NiPrTeO6 [#33] | r2SCAN | unit cell volume (36 atoms): 432.0 Å³ | volume per atom: 12.00 Å³
In4Al2N3Sb3 [Cm] | r2SCAN | unit-cell volume: 543.2 Å³ | number of atoms in the cell: 24
DyCeK2Se4 [#10] | r2SCAN+rVV10 | cell volume (8 atoms): 238.0 Å³
Mo2TiSi6 [#21] | r2SCAN | unit cell volume (Z = 2): 243.2 Å³ | volume per atom: 13.51 Å³
keatite (SiO2) | non-SCC DFTB (tight binding) | unit cell volume (36 atoms): 482.9 Å³ | volume per atom: 13.41 Å³
AgBrF5 [#83] | r2SCAN+rVV10 | cell volume: 129.0 Å³ | number of atoms in the cell: 7
Hg4MgSe2Te3 [#119] | r2SCAN | cell volume: 645.2 Å³ | number of formula units Z: 2
WN [#8] | r2SCAN | volume of the conventional unit cell (Z = 4): 87.12 Å³ | volume per atom: 10.89 Å³
SnFe4TaTiGe [#123] | r2SCAN | unit cell volume (8 atoms): 108.9 Å³
VTi2WS8 [#35] | r2SCAN | unit cell volume: 451.2 Å³ | number of atoms in the cell: 24
KSr3Ge2Ta2O12 [#224] | r2SCAN | cell volume (40 atoms): 476.8 Å³ | volume per atom: 11.92 Å³
Rh2CoTe4 [#227] | r2SCAN | unit cell volume (56 atoms): 1332 Å³
InB4Sb5 [#160] | r2SCAN | conventional cell volume (hexagonal axes): 652.3 Å³ | number of formula units Z: 3 | volume per atom: 21.74 Å³
AgCuPdSn [F-43m] | LDA | unit cell volume (Z = 4): 247.6 Å³
TaCu2TlS4 [#40] | r2SCANh | cell volume: 760.0 Å³ | number of formula units Z: 4
Hg3Mg5Se16 [#148] | r2SCAN+rVV10 | unit cell volume (hexagonal axes): 1683 Å³ | number of formula units Z: 3